First-principles data

| formula | symmetry | theory | remark | result | measured |
|---|---|---|---|---|---|
| Zr16TlPbC8Te6 | Amm2, no. 38 | r²SCAN | - | density 7.74 g/cm³; energy above competing phases 37 meV/atom; cohesive energy 6.28 eV/atom; states at Fermi level 0.26 per eV per atom | - |
| CaGeTe2 | R-3m, no. 166 | r2SCAN+rVV10 | - | density 5.19 g/cm³; energy above competing phases 101 meV/atom; cohesive energy 3.72 eV/atom | - |
| thallium indium selenide TlIn5Se7 | P21/m, no. 11 | r2SCAN+rVV10 | - | density 6.54 g/cm³; energy above competing phases -11 meV/atom; cohesive energy 3.33 eV/atom | - |
| Ge4SeS3 | P-1, no. 2 | r2SCAN+D4 | - | density 4.40 g/cm³; energy above competing phases 21 meV/atom | - |
| Mg2Zn7Sn2TeO16 | C2221, no. 20 | r²SCAN | - | density 5.90 g/cm³; energy above competing phases 13 meV/atom; cohesive energy 4.25 eV/atom | - |
| amorphous In83Si17 oxide | - | r2SCAN+rVV10 | a learned potential made the glass | density 6.19 g/cm³ | - |
| amorphous Si32.1Al7.5O30.2N30.2 | - | r2SCAN+rVV10 | a learned potential made the glass | density 2.80 g/cm³ | - |
| Sr-Pt-Ga-Bi compound Sr2Pt4Ga3Bi | P-4m2, no. 115 | r²SCAN | - | density 10.8 g/cm³ | - |
| amorphous In-Sn-Si-Al-O (cation ratio In:Sn:Si:Al = 50:26:15:9) | - | r2SCAN+rVV10 | a learned potential made the glass | density 5.862 g/cm³; Young's modulus 115 GPa; mean coordination of the cations 5.30; mean bond length 2.042 Å; formation energy -2.09 eV/atom | - |
| magnesium osmium phosphide Mg2Os2P | P4/mbm, no. 127 | r²SCAN | - | density 9.514 g/cm³; mean distance to the nearest neighbour 2.477 Å; lattice constant a 6.016 Å; lattice constant c 4.437 Å; mean distance from the Os site to its 2 nearest neighbours 2.302 Å | - |
| ScNbZr2Ti4As4 | Amm2 | r²SCAN | - | density 6.490 g/cm³; mean distance to the nearest neighbour 2.698 Å; lattice constant a 5.324 Å; lattice constant b 5.320 Å; lattice constant c 14.66 Å; mean distance from the Sc site to its 5 nearest neighbours 2.760 Å | - |
| orthorhombic MnNiGe | Pnma, no. 62 | r²SCAN | - | density 7.83 g/cm³; energy above competing phases 14 meV/atom; cohesive energy 4.24 eV/atom; states at Fermi level 0.45 per eV per atom | - |
| tin sulfide Sn2S3 | P63/mmc, no. 194 | vdW-DF-cx | - | density 4.82 g/cm³; states at Fermi level 0.451 per eV per atom | Sn2S3 (ottemannite, Pnma): density 4.87 g/cm³ (synthetic) |
| In2HfO5 | P21/c | r²SCAN | - | density 7.87 g/cm³; energy above competing phases 49 meV/atom; cohesive energy 5.70 eV/atom | - |
| amorphous La-doped SiO2 (9 cation % La) | - | r2SCAN+rVV10 | a learned potential made the glass; the cells have voids | density 2.67 g/cm³ | - |
| Sr4Cu3Sb4S12 | P1 | r2SCAN+rVV10 | - | density 4.51 g/cm³; energy above competing phases 60 meV/atom; cohesive energy 4.01 eV/atom; states at Fermi level 0.30 per eV per atom | - |